Simulation summary

BiIrS [P213], Br_S; DFT-HSE06 (remark: further charges may be stable); transition level above valence band (+1/0) 1.39 eV; transition level below conduction band (+1/0) 0.01 eV
Mg2(BO3)F [Pnma], F_O, on the 4c site with fractional coordinates (0.03, 0.25, 0.86); DFT-HSE06; transition level above valence band (+1/-1) 4.77 eV; transition level below conduction band (+1/-1) 1.77 eV
Mg2Ge3O8 [C2/m], Al_Ge, 2a position with (x, y, z) = (0, 0, 0); r²SCAN with HSE06 band edges (remark: further charges may be stable); transition level above valence band (0/-1) 1.53 eV; transition level below conduction band (0/-1) 3.78 eV
KLaS2 [R-3m], La_i; DFT-HSE06; transition level above valence band (+2/+1) 2.88 eV; transition level below conduction band (+2/+1) 0.61 eV
InGaZnO4 [P2/m], Li_Zn–Si_Ga complex, ordered alloy phase; DFT-HSE06; transition level above valence band (+1/0) 0.39 eV; transition level below conduction band (+1/0) 2.59 eV
LiNb3O8 [Cmcm], W on Nb's site, site 8f at 0 0.13 0.56; r²SCAN with HSE06 band edges (remark: further charges may be stable); transition level above valence band (+1/0) 3.49 eV
YIn3S6 [P21/m], Y vacancy; r²SCAN with HSE06 band edges (remark: further charges may be stable); transition level above valence band (+1/-1) 0.89 eV; transition level below conduction band (+1/-1) 1.09 eV; transition level above valence band (-1/-3) 1.31 eV; transition level below conduction band (-1/-3) 0.66 eV
MgGeN2 [I-42d], Li on Mg's site; DD-RSH-CAM (remark: further charges may be stable); transition level above valence band (0/-1) 1.51 eV; transition level below conduction band (0/-1) 3.10 eV
monoclinic ZrO2 [P21/c], Zr_i; DFT-HSE06 (remark: further charges may be stable); transition level above valence band (+4/+3) 2.92 eV; transition level below conduction band (+4/+3) 2.34 eV; transition level above valence band (+3/+2) 3.66 eV; transition level below conduction band (+3/+2) 1.59 eV; transition level above valence band (+2/+1) 4.03 eV; transition level below conduction band (+2/+1) 1.23 eV
BeZnSn2As4 [I-4], Al on Zn's site; r²SCAN with HSE06 band edges; transition level above valence band (+1/0) 1.14 eV; transition level below conduction band (+1/0) 0.01 eV
ZnAlAsSe [R3m], O_As; r²SCAN with HSE06 band edges; transition level above valence band (+1/-1) 1.56 eV; transition level below conduction band (+1/-1) 0.86 eV
Cd3(AsO4)2 [P21/c], In_Cd, crystallographic site 4e, x/a = 0.05, y/b = 0.12, z/c = 0.16; DFT-HSE06; transition level above valence band (+1/0) 3.47 eV; transition level below conduction band (+1/0) 0.04 eV
Cu4Zr7S16 [R3m], Nb_Zr, Wyckoff site 9b, x = 0.16, y = 0.84, z = 0.39; DFT-HSE06; transition level above valence band (+1/0) 0.77 eV; transition level below conduction band (+1/0) 0.32 eV
Ba6Sc2Al4O15 [P2/c], V_O, at (x, y, z) = (0.32, 0.18, 0.69), Wyckoff 4g; DFT-HSE06; transition level above valence band (+2/0) 3.52 eV; transition level below conduction band (+2/0) 1.85 eV; transition level above valence band (0/-1) 4.96 eV; transition level below conduction band (0/-1) 0.41 eV; transition level above valence band (-1/-2) 5.16 eV; transition level below conduction band (-1/-2) 0.21 eV
ZnBeSi2N4 [I-4], N vacancy; DD-RSH-CAM (remark: further charges may be stable); transition level above valence band (+3/+1) 1.16 eV; transition level below conduction band (+3/+1) 4.43 eV; transition level above valence band (+1/0) 4.23 eV; transition level below conduction band (+1/0) 1.37 eV; transition level above valence band (0/-1) 4.95 eV; transition level below conduction band (0/-1) 0.65 eV
2H-WSe2 [P63/mmc], Co_i; r²SCAN+rVV10 with HSE06 band edges; transition level above valence band (+1/0) 0.77 eV; transition level below conduction band (+1/0) 0.73 eV; transition level above valence band (0/-1) 0.94 eV; transition level below conduction band (0/-1) 0.56 eV
Ca5(BO3)3F [Cm], Be_B, Wyckoff site 4b, x = 0.42, y = 0.3, z = 0.05; r²SCAN with HSE06 band edges; transition level above valence band (0/-1) 1.30 eV; transition level below conduction band (0/-1) 4.74 eV
Dy2O3 [Ia-3], Al on Dy's site, site 8a at 0 0 0; DFT-HSE06 (remark: further charges may be stable; 4f levels left out); transition level above valence band (+3/+2) 0.44 eV; transition level below conduction band (+3/+2) 5.04 eV; transition level above valence band (+2/0) 0.80 eV; transition level below conduction band (+2/0) 4.68 eV
CaAl2O4 [P21/c], Al on Ca's site, site 4e at 0.0 0.21 0.13; r²SCAN with HSE06 band edges; transition level above valence band (+1/0) 5.39 eV; transition level below conduction band (+1/0) 0.87 eV; transition level above valence band (0/-1) 5.52 eV; transition level below conduction band (0/-1) 0.74 eV
IrS2 [Pnma], V_Ir, on the 4c site with fractional coordinates (0.3, 0.25, 0.06); r²SCAN with HSE06 band edges (remark: further charges may be stable); transition level above valence band (-1/-2) 0.87 eV; transition level below conduction band (-1/-2) 0.26 eV; transition level above valence band (-2/-3) 1.11 eV; transition level below conduction band (-2/-3) 0.02 eV
alpha-quartz SiO2 [P3221], Al_Si–Zr_Si complex; DFT-HSE06 (remark: the host may rearrange around Al_Si–Zr_Si(+1)); transition level above valence band (+1/0) 0.17 eV; transition level below conduction band (+1/0) 7.61 eV
YAM (Y4Al2O9), V_Y, crystallographic site 4e, x/a = 0.41, y/b = 0.63, z/c = 0.06; r²SCAN with HSE06 band edges; transition level above valence band (+3/+2) 0.25 eV; transition level below conduction band (+3/+2) 5.88 eV; transition level above valence band (+2/+1) 0.90 eV; transition level below conduction band (+2/+1) 5.22 eV; transition level above valence band (+1/0) 1.39 eV; transition level below conduction band (+1/0) 4.73 eV
TiSn9O20 [C2/m], Al_Sn, on the 2c site with fractional coordinates (0, 0, 0.5); DFT-HSE06 (remark: further charges may be stable); transition level above valence band (0/-1) 0.76 eV; transition level below conduction band (0/-1) 2.51 eV
amorphous Nb28.57O71.43, Ag_Nb, mean across sites; DFT-r2SCAN (remark: the same calculation in HSE06 failed its lab check; a learned potential made the glass); transition level above valence band (0/-1) 1.09 eV; transition level above valence band (-1/-2) 1.08 eV; transition level above valence band (-2/-3) 1.30 eV; transition level above valence band (-3/-4) 1.68 eV; transition level above valence band (0/-2) 1.09 eV; transition level above valence band (-1/-3) 1.19 eV